orthorhombic Fe₄Co (space group Fmmm), +1.5% uniaxial strain along [100]
functional: MEAM (force field)
atomic volume: 11.6 Å³/atom